First-principles data

GaBa2SbO6 (space group Fm-3m, #225) / r2SCAN / EFG tensor eigenvalue Vzz for Ba 0.00 ×10²¹ V/m² / EFG tensor eigenvalue Vzz for Ga 0.00 ×10²¹ V/m² / EFG tensor eigenvalue Vzz for Sb 0.00 ×10²¹ V/m² / EFG tensor eigenvalue Vzz for O 12.4 ×10²¹ V/m² / (Vxx − Vyy)/Vzz at the O site 0.00 / absolute value of eQV_zz/h at the oxygen nucleus 7.67 MHz
Al3Cu2MnTi3 (space group P-62m, #189) / r2SCAN / EFG tensor eigenvalue Vzz for Ti -2.42 ×10²¹ V/m² / (Vxx − Vyy)/Vzz at the Ti site 0.91 / absolute value of eQV_zz/h at the titanium nucleus 14.4 MHz / highest zero-field quadrupole resonance frequency of the Ti nuclei 2.82 MHz / EFG tensor eigenvalue Vzz for Mn 2.67 ×10²¹ V/m² / (Vxx − Vyy)/Vzz at the Mn site 0.00